First-principles data

When Rb2AuGaF6 in Fm-3m is calculated with PET-MAD-S 1.6 (machine-learned potential), the unit cell volume (40 atoms) is 660.5 Å³.
When rubidium bismuth copper fluoride (Rb2BiCu3F12) in R-3m, rhombohedral is calculated with DFT-r2SCAN, the volume of the conventional unit cell (hexagonal axes, Z = 3) is 805.1 Å³.
When Pb4HgSe3Te2 in R3m, rhombohedral is calculated with optB88-vdW, the volume of the unit cell (hexagonal axes) is 953.1 Å³ and the number of atoms in the cell is 30.
We ran DFT-r2SCAN on Ti2Pt3 in Cmcm and found that its conventional cell volume (20 atoms) is 311.8 Å³ and its volume per atom is 15.59 Å³.
When intermetallic NiAgIr2 in P4/mmm, tetragonal is calculated with PET-OMat-S (machine-learned potential), the cell volume (4 atoms) is 57.33 Å³.
When cobalt zinc gallium germanide (Co2ZnGa4Ge) in P2, monoclinic is calculated with r2SCAN+rVV10, the volume of the conventional unit cell is 239.4 Å³, the number of formula units Z is 2 and the volume per atom is 14.96 Å³.
When ordered Mg0.5Hg0.5Se in I-42d, tetragonal is calculated with BEEF-vdW, the cell volume (16 atoms) is 470.1 Å³ and the volume per atom is 29.38 Å³.
When RbNa2H3 in Immm is calculated with DFT-r2SCAN, the unit cell volume (Z = 2) is 219.2 Å³.
When intermetallic HoPdCu4 in Cmmm, orthorhombic is calculated with DFT-r2SCAN, the volume of the unit cell is 178.8 Å³, the number of atoms in the cell is 12 and the volume per atom is 14.90 Å³.
We ran DFT-PBEsol on beta-Sn and found that its unit cell volume (4 atoms) is 107.5 Å³.
When scandium molybdenum germanide (Sc2Mo3Ge4) in Pnma, orthorhombic is calculated with DFT-r2SCAN, the volume of the unit cell (Z = 4) is 592.9 Å³.
When intermetallic Mg2PdIn2 in P4mm, tetragonal is calculated with DFT-r2SCAN, the conventional cell volume is 205.2 Å³, the number of formula units Z is 2 and the volume per atom is 20.52 Å³.